formula, symmetry, functional, cell volume (Z = 2) [Å³]
monoclinic Fe5Co3Pd2, "C2/m, monoclinic", MACE-MPA-0 (machine-learned potential), 252.8